Simulation summary

| Formula | Space group | System | Functional | Remark | Largest spin moment on one atom [μB] |
|---|---|---|---|---|---|
| CoSn$_2$I$_6$ | C2/m, no. 12 | keeping the CoPb$_2$I$_6$ lattice | SCAN+rVV10 | doubtful: the run may have ended in a false, metastable or unconverged electronic or spin state | 2.367 |
| AgCoRhF$_6$ | P312, no. 149 | - | DFT (LDA) | - | 2.593 |